Computed values

Crystal  Symmetry  Case  Theory  Remark  Highest optical phonon frequency at Γ [1/cm]
In4AsPSb2  I-4  -  r2SCAN meta-GGA  without LO-TO splitting  300
Sr2AuGa3  P-6m2  -  DFT (PBEsol)  without LO-TO splitting  199
YAgTe2  P212121  -  PET-OMat-S (machine-learned potential)  without LO-TO splitting  177
Al4SiC4  P63mc  -  DFT (PBEsol)  without LO-TO splitting  888
Ni3PtAu2Cu9  Cm  -  PET-OMat-S (machine-learned potential)  without LO-TO splitting  258
FrK3Br4  Cmmm  using the FrK3Cl4 cell parameters  HSE06 hybrid DFT  without LO-TO splitting  160
W2MoTe2Se4  P3m1  -  r2SCAN+rVV10  without LO-TO splitting  303
AlBiSe  P21/m  +2.4% strain along [010], no Poisson relaxation  DFT-LDA  without LO-TO splitting  380
Sr2N2Cl  C2/c  -3% (001) biaxial strain, out-of-plane dimension fixed  MACE-MPA-0 (machine-learned potential)  without LO-TO splitting  1295
Y2AlSi2  Immm  +1% (001) biaxial strain, out-of-plane dimension fixed  HSE06 hybrid DFT  without LO-TO splitting  362
Ti3Ru  Pm-3n  -  PET-MAD-S 1.6 (machine-learned potential)  without LO-TO splitting  312
Ta2TiGeSi5  C2  -  DFT (PBEsol)  without LO-TO splitting  401